With DFT (r2SCAN), we obtain for YRh3Cu2 (P6/mmm) an ε_2^inter(0.5 eV) of 96, an ε_2^inter(0.75 eV) of 69, an ε_2^inter(1 eV) of 66, an ε_2^inter(1.25 eV) of 51, an ε_2^inter(1.5 eV) of 34 and an ε_2^inter(2 eV) of 24.
With DFT (r2SCAN), we obtain for Sr2MgPt4Sn3 (P-4m2) an ε_2^inter(3 eV) of 8.3 and an ε_2^inter(5 eV) of 5.6.
Calculations on SrRuSn2 (P21/m) with DFT (r2SCAN) yield an ε_2^inter(0.5 eV) of 43, an ε_2^inter(0.75 eV) of 28, an ε_2^inter(1 eV) of 21, an ε_2^inter(1.25 eV) of 20, an ε_2^inter(1.5 eV) of 18 and an ε_2^inter(2 eV) of 16.
Calculations on Ba2Ag3In4Al (P-4m2) with DFT (r2SCAN) yield an ε_2^inter(3 eV) of 9.6 and an ε_2^inter(5 eV) of 4.7.
Calculations on tetragonal Mn1 Pt1 Zr2 (P4/mmm) with DFT (r2SCAN) yield an ε_2^inter(3 eV) of 11 and an ε_2^inter(5 eV) of 11.
With DFT (r2SCAN), we obtain for tetragonal Ir2 La1 P1 Sn1 (P4/nmm) an ε_2^inter(0.5 eV) of 25, an ε_2^inter(0.75 eV) of 23, an ε_2^inter(1 eV) of 22, an ε_2^inter(1.25 eV) of 26, an ε_2^inter(1.5 eV) of 18 and an ε_2^inter(2 eV) of 17.
Calculations on tetragonal Ca1 Co1 Mn1 Si2 (I-4m2) with DFT (r2SCAN) yield an ε_2^inter(3 eV) of 13 and an ε_2^inter(5 eV) of 6.4.
Calculations on hexagonal Ag1 Eu1 Sb1 (P63/mmc) with r²SCAN+rVV10 yield an ε_2^inter(0.5 eV) of 12, an ε_2^inter(0.75 eV) of 9.5, an ε_2^inter(1 eV) of 8.0, an ε_2^inter(1.25 eV) of 4.4, an ε_2^inter(1.5 eV) of 4.6 and an ε_2^inter(2 eV) of 13.
With DFT (r2SCAN), we obtain for Pd5Cu2Ag (I4/mmm) an ε_2^inter(3 eV) of 8.9 and an ε_2^inter(5 eV) of 5.6.
Calculations on monoclinic Mg2 N6 Nb3 Sc1 (C2/m) with DFT (r2SCAN) yield an ε_2^inter(3 eV) of 6.6 and an ε_2^inter(5 eV) of 3.7.
With DFT (r2SCAN), we obtain for orthorhombic Hf3 N1 Pt1 (Cmcm) an ε_2^inter(0.5 eV) of 36, an ε_2^inter(0.75 eV) of 35, an ε_2^inter(1 eV) of 32, an ε_2^inter(1.25 eV) of 27, an ε_2^inter(1.5 eV) of 24 and an ε_2^inter(2 eV) of 18.
Calculations on Sc2Pd5Al (Pbam) with DFT (r2SCAN) yield an ε_2^inter(3 eV) of 15 and an ε_2^inter(5 eV) of 8.9.
With DFT (r2SCAN), we obtain for full-Heusler Co2HfSi an ε_2^inter(0.5 eV) of 8.3, an ε_2^inter(0.75 eV) of 6.3, an ε_2^inter(1 eV) of 7.6, an ε_2^inter(1.25 eV) of 9.3, an ε_2^inter(1.5 eV) of 8.6 and an ε_2^inter(2 eV) of 9.0.
Calculations on orthorhombic Cu1 Sc1 Y1 (Pnma) with DFT (r2SCAN) yield an ε_2^inter(3 eV) of 9.3 and an ε_2^inter(5 eV) of 6.3.
Calculations on SrCaSn2As2 (P4mm) with r²SCAN+rVV10 yield an ε_2^inter(3 eV) of 9.9 and an ε_2^inter(5 eV) of 8.8.
Calculations on orthorhombic Al1 Ba2 Cu2 (Immm) with DFT (r2SCAN) yield an ε_2^inter(3 eV) of 6.4 and an ε_2^inter(5 eV) of 4.4.
With DFT (r2SCAN), we obtain for cubic Hf1 Mg1 Pt1 Rh1 (F-43m) an ε_2^inter(0.5 eV) of 33, an ε_2^inter(0.75 eV) of 33, an ε_2^inter(1 eV) of 28, an ε_2^inter(1.25 eV) of 12, an ε_2^inter(1.5 eV) of 9.1 and an ε_2^inter(2 eV) of 6.2.
With DFT (r2SCAN), we obtain for hexagonal Al6 Ba1 Sr2 (P6/mmm) an ε_2^inter(0.5 eV) of 32, an ε_2^inter(0.75 eV) of 19, an ε_2^inter(1 eV) of 18, an ε_2^inter(1.25 eV) of 25, an ε_2^inter(1.5 eV) of 16 and an ε_2^inter(2 eV) of 6.3.
Calculations on hexagonal Au6 Ca1 La2 (P6/mmm) with DFT (r2SCAN) yield an ε_2^inter(0.5 eV) of 53, an ε_2^inter(0.75 eV) of 41, an ε_2^inter(1 eV) of 25, an ε_2^inter(1.25 eV) of 18, an ε_2^inter(1.5 eV) of 16 and an ε_2^inter(2 eV) of 8.5.
With DFT (r2SCAN), we obtain for hexagonal Pd1 Tb1 Tl1 (P-62m) an ε_2^inter(3 eV) of 18 and an ε_2^inter(5 eV) of 6.5.
Calculations on tetragonal C2 Co1 La1 (P41) with DFT (r2SCAN) yield an ε_2^inter(3 eV) of 11 and an ε_2^inter(5 eV) of 5.6.
With DFT (r2SCAN), we obtain for Ca2Pt4AuGa3 (P-4m2) an ε_2^inter(0.5 eV) of 66, an ε_2^inter(0.75 eV) of 50, an ε_2^inter(1 eV) of 37, an ε_2^inter(1.25 eV) of 30, an ε_2^inter(1.5 eV) of 23 and an ε_2^inter(2 eV) of 16.
Calculations on La2Pd3CuGe4 (P-4m2) with DFT (r2SCAN) yield an ε_2^inter(0.5 eV) of 52, an ε_2^inter(0.75 eV) of 38, an ε_2^inter(1 eV) of 24, an ε_2^inter(1.25 eV) of 19, an ε_2^inter(1.5 eV) of 16 and an ε_2^inter(2 eV) of 12.
With r²SCAN+rVV10, we obtain for monoclinic As2 Ba1 Cu1 Sn1 (C2/m) an ε_2^inter(3 eV) of 14 and an ε_2^inter(5 eV) of 9.7.
Calculations on tetragonal Al3 Cu1 Sc4 (P4/mmm) with DFT (r2SCAN) yield an ε_2^inter(0.5 eV) of 33, an ε_2^inter(0.75 eV) of 31, an ε_2^inter(1 eV) of 27, an ε_2^inter(1.25 eV) of 28, an ε_2^inter(1.5 eV) of 22 and an ε_2^inter(2 eV) of 23.
Calculations on hexagonal Pt1 Ta4 Zr9 (P63/mmc) with DFT (r2SCAN) yield an ε_2^inter(3 eV) of 17 and an ε_2^inter(5 eV) of 9.5.
Calculations on LiCoAs (P4/nmm) with DFT (r2SCAN) yield an ε_2^inter(0.5 eV) of 39, an ε_2^inter(0.75 eV) of 17, an ε_2^inter(1 eV) of 12, an ε_2^inter(1.25 eV) of 17, an ε_2^inter(1.5 eV) of 17 and an ε_2^inter(2 eV) of 13.
Calculations on tetragonal Cu1 Fe2 Ga1 (I4/mmm) with DFT (r2SCAN) yield an ε_2^inter(3 eV) of 11 and an ε_2^inter(5 eV) of 9.8.
With DFT (r2SCAN), we obtain for tetragonal Ag3 Sc2 Y1 (P4/mmm) an ε_2^inter(0.5 eV) of 84, an ε_2^inter(0.75 eV) of 34, an ε_2^inter(1 eV) of 14, an ε_2^inter(1.25 eV) of 9.5, an ε_2^inter(1.5 eV) of 7.4 and an ε_2^inter(2 eV) of 6.4.
Calculations on tetragonal Al4 Ca2 Ge2 Ni1 (I4/mmm) with DFT (r2SCAN) yield an ε_2^inter(0.5 eV) of 22, an ε_2^inter(0.75 eV) of 16, an ε_2^inter(1 eV) of 11, an ε_2^inter(1.25 eV) of 6.6, an ε_2^inter(1.5 eV) of 7.6 and an ε_2^inter(2 eV) of 20.
With DFT (r2SCAN), we obtain for orthorhombic Fe2 Ni1 Pt1 (Pmmm) an ε_2^inter(0.5 eV) of 46, an ε_2^inter(0.75 eV) of 23, an ε_2^inter(1 eV) of 16, an ε_2^inter(1.25 eV) of 19, an ε_2^inter(1.5 eV) of 24 and an ε_2^inter(2 eV) of 31.
With DFT (r2SCAN), we obtain for tetragonal Mn1 Nb1 Ta2 (P4/mmm) an ε_2^inter(0.5 eV) of 42, an ε_2^inter(0.75 eV) of 33, an ε_2^inter(1 eV) of 28, an ε_2^inter(1.25 eV) of 34, an ε_2^inter(1.5 eV) of 32 and an ε_2^inter(2 eV) of 23.